{"compound": "CaMn2O4 marokite", "method": "SCAN", "unit cell volume [Å³]": 301.8, "number of formula units Z": 4}
{"compound": "Au3Cu2", "space_group": "C2/m", "method": "PET-OMAD-S (machine-learned potential)", "unit-cell volume (10 atoms) [Å³]": 148.6}
{"compound": "La4Hf3O12", "space_group": "R-3", "method": "DFT-PBEsol", "volume of the conventional unit cell (hexagonal axes) [Å³]": 759.0, "number of formula units Z": 3}
{"compound": "Ti2Ta3Hf3", "space_group": "Immm", "method": "DFT-r2SCAN", "unit cell volume (Z = 2) [Å³]": 308.4}